La4Sb2AsP in P2/m | r2SCAN+rVV10 | nearest neighbours (La–P): 3.07 Å | nearest neighbours (La–As): 3.10 Å | nearest neighbours (La–Sb): 3.22 Å
(101) Cu1 K1 Sn1 Te2 surface in Pnma | r2SCAN+rVV10 | surface energy: 0.24 J/m²
BaSe2Mo2O11 in Cmc21 | optB88-vdW | volume: 15.7 Å³ per atom
Nb3VN4 in P63/mmc, double counting: fixed, bands: r2scan, kelvin: 600 | r2SCAN+DMFT at 600 K with a fixed double counting | magnetic ions' share of the states at the poorer edge of the gap by DMFT, taken as 0 if there is no gap or a wide band sets it: 0.00 %
Y4ZnSe3 in I4/mmm, neutral Y vacancy (next to 5 Se and 1 Zn), 32-atom cell, from the pure elements | GGA-PBEsol | formation energy: 2.48 eV
Li2Ti6O13 in C2/m, interstitial O, in the growth that favours it most | r2SCAN with HSE06 band edges | formation energy with Fermi level in mid gap: 1.93 eV
(10-13) Co3 Ge1 Mg1 Mn1 surface in P6_3mc | r2SCAN+rVV10 | surface energy: 2.01 J/m²
Ag1 Cu2 In3 Mg3 in P-62m | r²SCAN | states at the Fermi level: 0.30 per eV per atom
ZnLaCoAl2 in P4/mmm | GGA-PBEsol | lowest optical phonon at the zone centre (negative if imaginary): 58.50 cm⁻¹
F6 Mn1 Zn1 in P-31c, at 600 K | r2SCAN+U | lattice thermal conductivity: 2.5 W/(m K) | isotopically pure lattice thermal conductivity: 2.5 W/(m K) | lattice thermal conductivity in 100 nm grains: 2.2 W/(m K) | lattice thermal diffusivity: 0.74 mm²/s | isochoric heat capacity: 3.42 MJ/(m³ K) | heat capacity weighted anharmonic linewidth percent of frequency: 5.9
P2 Zr1 in Pnma, CB electrons | r2SCAN + SOC (remark: The undoped crystal's own electrons and holes change the coefficient by 10 μV/K or more up to 10²¹ per cm³ at 300 K, up to 10²¹ at 600 K and up to 10²¹ at 900 K, and the second set's often at heavier doping and lower temperature too. Those values hang on the overlap, and on giving electrons and holes the same relaxation time. r2SCAN can close a real gap. HSE06 gives these bands no gap) | Seebeck coefficient at 600 K (doping 1e+20 per cm³): -9 μV/K | Seebeck coefficient at 600 K (doping 1e+21 per cm³): -18 μV/K
Cu4 Na2 S3 in C2/m, nitrogen-on-sulfur substitution, site 4i at 0.35 0 0.46, in the growth that favours it most | r2SCAN with HSE06 band edges | formation energy with Fermi level at valence band top (charge 0): 3.40 eV | formation energy with Fermi level at valence band top (charge -1): 3.43 eV
F-43m InP(110) on P-4m2 InGaP2(112) [zincblende (110)], fit 2 | r2SCAN+rVV10 | work of separation: 1.78 J/m² | shortest distance across: 2.37 Å | interface dipole: -0.04 eV
In1 La2 O7 Sb1 in Imma | r²SCAN | field gradient Vzz (In): -8.95 ×10²¹ V/m² | field gradient's asymmetry (In): 0.83 | quadrupole coupling size (In): 167 MHz | highest NQR line (In): 26.2 MHz | field gradient Vzz (Sb): 12.1 ×10²¹ V/m² | field gradient's asymmetry (Sb): 0.28
Cl6 Hg1 Ru1 Tl1 in C2 | r2SCAN+rVV10 | band centre from the valence band top (filled shells, Ru 4d): -2.53 eV | electrons per atom (filled shells, Cl 3p): 5.4 | band centre from the valence band top (filled shells, Cl 3p): -3.41 eV
Al1 Te2 Y1 in Pm | r2SCAN+rVV10 | mean on site force constant (Y): 100 N/m | mean on site force constant (Al): 82 N/m | mean on site force constant (Te): 96 N/m